At the HSE06 + SOC level, electrons in the conduction band of dibarium silicide [Pnma] shows a Seebeck coefficient (1e+18 cm⁻³ doping, 600 K) of -181 μV/K, a Seebeck coefficient (1e+19 cm⁻³ doping, 600 K) of -254 μV/K and a Seebeck coefficient (1e+20 cm⁻³ doping, 600 K) of -111 μV/K.
According to HSE06 + SOC, p-type carriers in Zr₃Ba₂O₈ [C2/m] has a Seebeck coefficient (1e+18 cm⁻³ doping, 600 K) of 817 μV/K, a Seebeck coefficient (1e+19 cm⁻³ doping, 600 K) of 618 μV/K, a Seebeck coefficient (1e+20 cm⁻³ doping, 600 K) of 420 μV/K and a Seebeck coefficient (1e+21 cm⁻³ doping, 600 K) of 223 μV/K.
According to r2SCAN + SOC, electrons in the conduction band of CaGaO₄B [Ccc2] has a Seebeck coefficient (1e+18 cm⁻³ doping, 600 K) of -499 μV/K, a Seebeck coefficient (1e+19 cm⁻³ doping, 600 K) of -303 μV/K and a Seebeck coefficient (1e+20 cm⁻³ doping, 600 K) of -128 μV/K.
At the HSE06 + SOC level, electrons in Sr2ScGaS5 [Cmc21] shows a Seebeck coefficient (1e+18 cm⁻³ doping, 600 K) of -565 μV/K, a Seebeck coefficient (1e+19 cm⁻³ doping, 600 K) of -369 μV/K, a Seebeck coefficient (1e+20 cm⁻³ doping, 600 K) of -190 μV/K and a Seebeck coefficient (1e+21 cm⁻³ doping, 600 K) of -53 μV/K.
At the r2SCAN + SOC level, holes in TbAsO4 [I41/amd] shows a Seebeck coefficient (1e+18 cm⁻³ doping, 600 K) of 842 μV/K, a Seebeck coefficient (1e+19 cm⁻³ doping, 600 K) of 644 μV/K, a Seebeck coefficient (1e+20 cm⁻³ doping, 600 K) of 446 μV/K and a Seebeck coefficient (1e+21 cm⁻³ doping, 600 K) of 250 μV/K.
At the r2SCAN + SOC level, electrons in the conduction band of GaLiSi₂O₆ [C2/c] shows a Seebeck coefficient (1e+18 cm⁻³ doping, 600 K) of -483 μV/K, a Seebeck coefficient (1e+19 cm⁻³ doping, 600 K) of -288 μV/K and a Seebeck coefficient (1e+20 cm⁻³ doping, 600 K) of -117 μV/K.
At the HSE06 + SOC level, holes in C12H8FeN10 [C2/m] shows a Seebeck coefficient (1e+18 cm⁻³ doping, 600 K) of 766 μV/K, a Seebeck coefficient (1e+19 cm⁻³ doping, 600 K) of 568 μV/K, a Seebeck coefficient (1e+20 cm⁻³ doping, 600 K) of 368 μV/K and a Seebeck coefficient (1e+21 cm⁻³ doping, 600 K) of 162 μV/K.
According to r2SCAN + SOC, p-type carriers in SnLa₃O₆ [Cmc2₁] (remark: The undoped crystal's own electrons and holes change the coefficient by 10 μV/K or more up to 10²⁰ per cm³ at 300 K, up to 10²⁰ at 600 K and up to 10²¹ at 900 K, and the second set's often at heavier doping and lower temperature too. Those values, of which some even have their sign reversed, hang on the overlap, and on giving electrons and holes the same relaxation time. r2SCAN can close a real gap. HSE06 gives these bands no gap) has a Seebeck coefficient (1e+18 cm⁻³ doping, 600 K) of 1 μV/K, a Seebeck coefficient (1e+19 cm⁻³ doping, 600 K) of 1 μV/K, a Seebeck coefficient (1e+20 cm⁻³ doping, 600 K) of 3 μV/K and a Seebeck coefficient (1e+21 cm⁻³ doping, 600 K) of -1 μV/K.
At the HSE06 + SOC level, electrons in the conduction band of Ba₃SiO [Pnma] shows a Seebeck coefficient (1e+18 cm⁻³ doping, 600 K) of -469 μV/K, a Seebeck coefficient (1e+19 cm⁻³ doping, 600 K) of -305 μV/K, a Seebeck coefficient (1e+20 cm⁻³ doping, 600 K) of -151 μV/K and a Seebeck coefficient (1e+21 cm⁻³ doping, 600 K) of -60 μV/K.
At the HSE06 + SOC level, electrons in the conduction band of Sr₆CaHfB₆O₁₈ [R3̄] shows a Seebeck coefficient (1e+18 cm⁻³ doping, 600 K) of -580 μV/K, a Seebeck coefficient (1e+19 cm⁻³ doping, 600 K) of -384 μV/K, a Seebeck coefficient (1e+20 cm⁻³ doping, 600 K) of -203 μV/K and a Seebeck coefficient (1e+21 cm⁻³ doping, 600 K) of -83 μV/K.
At the r2SCAN + SOC level, electrons in the conduction band of Ba(OH)₂·H₂O [Pmc2₁] shows a Seebeck coefficient (1e+18 cm⁻³ doping, 600 K) of -499 μV/K, a Seebeck coefficient (1e+19 cm⁻³ doping, 600 K) of -303 μV/K and a Seebeck coefficient (1e+20 cm⁻³ doping, 600 K) of -128 μV/K.
According to r2SCAN + SOC, electrons in In3GaO6 [R-3] has a Seebeck coefficient (1e+18 cm⁻³ doping, 600 K) of -386 μV/K, a Seebeck coefficient (1e+19 cm⁻³ doping, 600 K) of -198 μV/K and a Seebeck coefficient (1e+20 cm⁻³ doping, 600 K) of -63 μV/K.
According to HSE06 + SOC, electrons in the conduction band of InBiS₂ [R3̄m] has a Seebeck coefficient (1e+18 cm⁻³ doping, 600 K) of -3 μV/K, a Seebeck coefficient (1e+19 cm⁻³ doping, 600 K) of -3 μV/K, a Seebeck coefficient (1e+20 cm⁻³ doping, 600 K) of -3 μV/K and a Seebeck coefficient (1e+21 cm⁻³ doping, 600 K) of -3 μV/K.
According to r2SCAN + SOC, electrons in the conduction band of VPb₂O₂F₅ [P1̄] (remark: The electrons are so heavy that they may hop rather than move in bands, which the calculation assumes) has a Seebeck coefficient (1e+18 cm⁻³ doping, 600 K) of -758 μV/K, a Seebeck coefficient (1e+19 cm⁻³ doping, 600 K) of -560 μV/K, a Seebeck coefficient (1e+20 cm⁻³ doping, 600 K) of -361 μV/K and a Seebeck coefficient (1e+21 cm⁻³ doping, 600 K) of -161 μV/K.
At the r2SCAN + SOC level, electrons in the conduction band of zinc hexafluoroarsenate [P1̄] shows a Seebeck coefficient (1e+18 cm⁻³ doping, 600 K) of -551 μV/K, a Seebeck coefficient (1e+19 cm⁻³ doping, 600 K) of -354 μV/K, a Seebeck coefficient (1e+20 cm⁻³ doping, 600 K) of -170 μV/K and a Seebeck coefficient (1e+21 cm⁻³ doping, 600 K) of -47 μV/K.
At the r2SCAN + SOC level, electrons in the conduction band of Ni₄Zr₃Ge₄ [Immm] (remark: The undoped crystal's own electrons and holes change the coefficient by 10 μV/K or more up to 10²¹ per cm³ at 300 K, up to 10²¹ at 600 K and up to 10²¹ at 900 K, and the second set's often at heavier doping and lower temperature too. Those values, of which some even have their sign reversed, hang on the overlap, and on giving electrons and holes the same relaxation time. HSE06 gives these bands no gap) shows a Seebeck coefficient (1e+18 cm⁻³ doping, 600 K) of 16 μV/K, a Seebeck coefficient (1e+19 cm⁻³ doping, 600 K) of 16 μV/K, a Seebeck coefficient (1e+20 cm⁻³ doping, 600 K) of 15 μV/K and a Seebeck coefficient (1e+21 cm⁻³ doping, 600 K) of 1 μV/K.
At the HSE06 + SOC level, holes in Mg2ZnP2 [P3m1] shows a Seebeck coefficient (1e+18 cm⁻³ doping, 600 K) of 570 μV/K, a Seebeck coefficient (1e+19 cm⁻³ doping, 600 K) of 375 μV/K, a Seebeck coefficient (1e+20 cm⁻³ doping, 600 K) of 203 μV/K and a Seebeck coefficient (1e+21 cm⁻³ doping, 600 K) of 95 μV/K.
According to r2SCAN + SOC, electrons in the conduction band of sodium germanate [Cmc2₁] has a Seebeck coefficient (1e+18 cm⁻³ doping, 600 K) of -477 μV/K, a Seebeck coefficient (1e+19 cm⁻³ doping, 600 K) of -282 μV/K and a Seebeck coefficient (1e+20 cm⁻³ doping, 600 K) of -112 μV/K.
At the r2SCAN + SOC level, electrons in the conduction band of Sn₃Se₂S₂ [C2/m] (remark: The undoped crystal's own electrons and holes change the coefficient by 10 μV/K or more up to 10¹⁸ per cm³ at 600 K and up to 10¹⁹ at 900 K, and the second set's often at heavier doping and lower temperature too. Those values hang on the gap, and on giving electrons and holes the same relaxation time. r2SCAN usually makes a gap too narrow. HSE06 gives these bands a gap of 0.94 eV) shows a Seebeck coefficient (1e+18 cm⁻³ doping, 600 K) of -485 μV/K, a Seebeck coefficient (1e+19 cm⁻³ doping, 600 K) of -308 μV/K, a Seebeck coefficient (1e+20 cm⁻³ doping, 600 K) of -130 μV/K and a Seebeck coefficient (1e+21 cm⁻³ doping, 600 K) of -72 μV/K.
According to r2SCAN + SOC, electrons in the conduction band of AuLaSb [P6₃/mmc] (remark: The undoped crystal's own electrons and holes change the coefficient by 10 μV/K or more up to 10²⁰ per cm³ at 300 K, up to 10²⁰ at 600 K and up to 10²⁰ at 900 K, and the second set's often at heavier doping and lower temperature too. Those values, of which some even have their sign reversed, hang on the overlap, and on giving electrons and holes the same relaxation time. r2SCAN can close a real gap) has a Seebeck coefficient (1e+20 cm⁻³ doping, 600 K) of -38 μV/K and a Seebeck coefficient (1e+21 cm⁻³ doping, 600 K) of -63 μV/K.
At the r2SCAN + SOC level, electrons in the conduction band of RuTaP [Pnma] (remark: The undoped crystal's own electrons and holes change the coefficient by 10 μV/K or more up to 10²¹ per cm³ at 300 K, up to 10²¹ at 600 K and up to 10²¹ at 900 K, and the second set's often at heavier doping and lower temperature too. Those values hang on the overlap, and on giving electrons and holes the same relaxation time. r2SCAN can close a real gap. HSE06 gives these bands no gap) shows a Seebeck coefficient (1e+18 cm⁻³ doping, 600 K) of -3 μV/K, a Seebeck coefficient (1e+19 cm⁻³ doping, 600 K) of -3 μV/K, a Seebeck coefficient (1e+20 cm⁻³ doping, 600 K) of -3 μV/K and a Seebeck coefficient (1e+21 cm⁻³ doping, 600 K) of -6 μV/K.
At the HSE06 + SOC level, electrons in the conduction band of AsTeSe₂ [P1] shows a Seebeck coefficient (1e+18 cm⁻³ doping, 600 K) of -624 μV/K, a Seebeck coefficient (1e+19 cm⁻³ doping, 600 K) of -427 μV/K, a Seebeck coefficient (1e+20 cm⁻³ doping, 600 K) of -236 μV/K and a Seebeck coefficient (1e+21 cm⁻³ doping, 600 K) of -91 μV/K.
At the r2SCAN + SOC level, p-type carriers in CuCsO [Cmcm] (remark: The undoped crystal's own electrons and holes change the coefficient by 10 μV/K or more up to 10¹⁸ per cm³ at 900 K, and the second set's often at heavier doping and lower temperature too. Those values hang on the gap, and on giving electrons and holes the same relaxation time. r2SCAN usually makes a gap too narrow. HSE06 gives these bands a gap of 2.20 eV) shows a Seebeck coefficient (1e+18 cm⁻³ doping, 600 K) of 702 μV/K, a Seebeck coefficient (1e+19 cm⁻³ doping, 600 K) of 504 μV/K, a Seebeck coefficient (1e+20 cm⁻³ doping, 600 K) of 308 μV/K and a Seebeck coefficient (1e+21 cm⁻³ doping, 600 K) of 117 μV/K.
At the r2SCAN + SOC level, p-type carriers in BeBaSiO₄ [Cm] shows a Seebeck coefficient (1e+18 cm⁻³ doping, 600 K) of 765 μV/K, a Seebeck coefficient (1e+19 cm⁻³ doping, 600 K) of 566 μV/K, a Seebeck coefficient (1e+20 cm⁻³ doping, 600 K) of 369 μV/K and a Seebeck coefficient (1e+21 cm⁻³ doping, 600 K) of 178 μV/K.
At the r2SCAN + SOC level, p-type carriers in Sb₄SiTe₇ [P3̄m1] (remark: The undoped crystal's own electrons and holes change the coefficient by 10 μV/K or more up to 10¹⁸ per cm³ at 300 K, up to 10¹⁹ at 600 K and up to 10²⁰ at 900 K, and the second set's often at heavier doping and lower temperature too. Those values hang on the gap, and on giving electrons and holes the same relaxation time. r2SCAN usually makes a gap too narrow. HSE06 gives these bands a gap of 0.08 eV) shows a Seebeck coefficient (1e+19 cm⁻³ doping, 600 K) of 168 μV/K and a Seebeck coefficient (1e+20 cm⁻³ doping, 600 K) of 172 μV/K.
According to r2SCAN + SOC, holes in BiSbTe3 [R3m] (remark: The undoped crystal's own electrons and holes change the coefficient by 10 μV/K or more up to 10¹⁹ per cm³ at 300 K, up to 10²⁰ at 600 K and up to 10²⁰ at 900 K, and the second set's often at heavier doping and lower temperature too. Those values hang on the gap, and on giving electrons and holes the same relaxation time. r2SCAN usually makes a gap too narrow. HSE06 gives these bands a gap of 0.06 eV) has a Seebeck coefficient (1e+18 cm⁻³ doping, 600 K) of 30 μV/K, a Seebeck coefficient (1e+19 cm⁻³ doping, 600 K) of 77 μV/K, a Seebeck coefficient (1e+20 cm⁻³ doping, 600 K) of 169 μV/K and a Seebeck coefficient (1e+21 cm⁻³ doping, 600 K) of 70 μV/K.
At the HSE06 + SOC level, p-type carriers in NiSi₃P₄ [I4̄2m] shows a Seebeck coefficient (1e+18 cm⁻³ doping, 600 K) of 635 μV/K, a Seebeck coefficient (1e+19 cm⁻³ doping, 600 K) of 439 μV/K, a Seebeck coefficient (1e+20 cm⁻³ doping, 600 K) of 254 μV/K and a Seebeck coefficient (1e+21 cm⁻³ doping, 600 K) of 114 μV/K.
According to r2SCAN + SOC, electrons in BaCaGaF7 [P2/c] has a Seebeck coefficient (1e+18 cm⁻³ doping, 600 K) of -516 μV/K, a Seebeck coefficient (1e+19 cm⁻³ doping, 600 K) of -320 μV/K and a Seebeck coefficient (1e+20 cm⁻³ doping, 600 K) of -136 μV/K.
At the HSE06 + SOC level, p-type carriers in alpha-beryllium chloride [Ibam] shows a Seebeck coefficient (1e+18 cm⁻³ doping, 600 K) of 783 μV/K, a Seebeck coefficient (1e+19 cm⁻³ doping, 600 K) of 584 μV/K, a Seebeck coefficient (1e+20 cm⁻³ doping, 600 K) of 386 μV/K and a Seebeck coefficient (1e+21 cm⁻³ doping, 600 K) of 193 μV/K.
According to r2SCAN + SOC, p-type carriers in beta-zinc pyrophosphate [C2/m] has a Seebeck coefficient (1e+18 cm⁻³ doping, 600 K) of 654 μV/K, a Seebeck coefficient (1e+19 cm⁻³ doping, 600 K) of 456 μV/K, a Seebeck coefficient (1e+20 cm⁻³ doping, 600 K) of 261 μV/K and a Seebeck coefficient (1e+21 cm⁻³ doping, 600 K) of 96 μV/K.
At the r2SCAN + SOC level, p-type carriers in ZnYGe [P6₃/mmc] (remark: The undoped crystal's own electrons and holes change the coefficient by 10 μV/K or more up to 10²¹ per cm³ at 300 K, up to 10²¹ at 600 K and up to 10²¹ at 900 K, and the second set's often at heavier doping and lower temperature too. Those values, of which some even have their sign reversed, hang on the overlap, and on giving electrons and holes the same relaxation time. r2SCAN can close a real gap. HSE06 gives these bands no gap) shows a Seebeck coefficient (1e+18 cm⁻³ doping, 600 K) of -13 μV/K, a Seebeck coefficient (1e+19 cm⁻³ doping, 600 K) of -13 μV/K and a Seebeck coefficient (1e+21 cm⁻³ doping, 600 K) of -13 μV/K.
According to r2SCAN + SOC, holes in AgAsO3 [C2/m] (remark: The undoped crystal's own electrons and holes change the coefficient by 10 μV/K or more up to 10¹⁹ per cm³ at 900 K, and the second set's often at heavier doping and lower temperature too. Those values, of which some even have their sign reversed, hang on the gap, and on giving electrons and holes the same relaxation time. r2SCAN usually makes a gap too narrow. HSE06 gives these bands a gap of 1.97 eV) has a Seebeck coefficient (1e+18 cm⁻³ doping, 600 K) of 703 μV/K, a Seebeck coefficient (1e+19 cm⁻³ doping, 600 K) of 509 μV/K, a Seebeck coefficient (1e+20 cm⁻³ doping, 600 K) of 312 μV/K and a Seebeck coefficient (1e+21 cm⁻³ doping, 600 K) of 128 μV/K.